First-principles data

1. Sr2InMoO6 [P21/c]: r2SCAN+U CBM effective mass 3.50 m_e
2. LaAgTiO4 [P4/nmm]: HSE06 calculated energy gap 3.06 eV
3. Pb2Bi2Te2Se3 [P-3m1], start: HSE06: G0W0 from HSE06 with spin-orbit coupling energy margin of the topological classification (G0W0) 0.24 eV, E_inv (G0W0, negative for inverted bands) -0.24 eV
4. CaAs2O6 [P-31m]: G0W0 from r2SCAN lowest direct r2SCAN+G0W0 bandgap 6.98 eV, ΔE_g (direct minus fundamental, G0W0 from r²SCAN) 0.32 eV